Calculated properties

At the DFT-r2SCAN level, La6PtN4 (space group Cmcm) shows a formation energy of -1.3 eV per atom.
According to r2SCAN+rVV10 shifted to the HSE06 gap, TbHoCl3 (space group C2/m) has a refractive index at 589 nm (at 14° from a) of 1.75, a refractive index at 589 nm (at 42° from c) of 2.53 and a refractive index at 589 nm (along b) of 3.69.
According to mTASK, TiIr5 (space group F-43m) (on the lattice of TiCo5) has a density of states within about 0.2 eV of the Fermi level of 0.838 states/eV per atom.
According to r2SCAN shifted to the HSE06 gap, Na3Ag2SbO6 (space group C2/m) has a calculated onset above band gap of 0.11 eV, an onset of direct absorption at 10 per μm of 2.08 eV and an efficiency of an ideal solar cell 0.5 μm thick by direct absorption of 19.7 %.
At the r2SCAN+rVV10 shifted to the HSE06 gap level, AgGaP2Se6 (space group Pbca) shows a refractive index at long wavelengths of 2.63, an electronic permittivity of 6.93, a refractive index at 589 nm of 2.87, a birefringence at long wavelengths of 0.220, a birefringence at 589 nm of 0.301 and an onset of direct absorption at 1 per μm of 2.73 eV.
At the DFT-r2SCAN level, the (001) face of CaGa2As2 (space group P2/m) shows a surface energy of 0.5 J/m².
According to r2SCAN+U, K2MnCl2F2 (space group I4/mmm) has a field gradient Vzz (F) of 6.63 ×10²¹ V/m² and a field gradient's asymmetry (F) of 0.19.
According to DFT-r2SCAN, the 99Ru Mössbauer spectrum of VMnFeRu (space group F-43m) has an isomer shift against Ru metal (Ru) of 0.14 mm/s, a quadrupole coupling (Ru) of -0.07 mm/s, a field gradient Vzz (Ru) of -0.86 ×10²¹ V/m² and a field gradient's asymmetry (Ru) of 0.00.
According to DFT (LDA), ZrSHCl (space group R3m) (-1.2% uniaxial strain along [1-100]) has a volume of 16 Å³ per atom.
At the DFT-r2SCAN level, YMgO(BO3) (space group Pnma) shows an electron mass (along b) of 0.39 m_e, an electron mass (along c) of 0.62 m_e and an electron mass (along a) of 1.1 m_e.
According to DFT-r2SCAN, Th3Pd4 (space group R-3) has an elastic constant (C11) of 128 GPa, an elastic constant (C12) of 94.2 GPa, an elastic constant (C13) of 102 GPa, an elastic constant (C33) of 142 GPa, an elastic constant (C44) of 25.1 GPa and an elastic constant (C14) of 2.3 GPa.
According to r2SCAN+rVV10, the (116) surface of BeGeAs2 (space group I-42d) has a surface energy of 1.1 J/m².
According to DFT-r2SCAN, LaMg2Ge2 (space group P4/mmm) has an interband ε2 (3 eV) of 13 and an interband ε2 (5 eV) of 8.0.
At the DFT-r2SCAN level, Ba2Sr3Al5Ge (space group P-6m2) shows a shear modulus of 22.2 GPa, a Young's modulus of 55.4 GPa, a Poisson ratio of 0.25, a density of 3.84 g/cm³, a hydrostatic bulk modulus of 36.5 GPa and a universal anisotropy index of 0.03.
According to r2SCAN+rVV10 with HSE06 band edges, the 2D heterostructure MoTeSe/MoTe2 (remark: this method failed a lab check: barrier for holes) has a hole barrier from the lower sheet into the upper of 0.617 eV.
According to DFT-r2SCAN, Ti3Pd2Al2 (space group R-3m) has a mean Bader charge (Ti) of 0.97 e, a mean Bader charge (Pd) of -2.09 e and a mean Bader charge (Al) of 0.64 e.